{"formula": "TiHf₂S₆", "sg": "P-31m, No. 162", "xc": "r2SCAN+rVV10", "volume of the unit cell [Å³]": 191.7, "number of atoms in the cell": 9}